[r²SCAN] triclinic TaTi2 (P-1, triclinic): volume per atom = 18 Å3/atom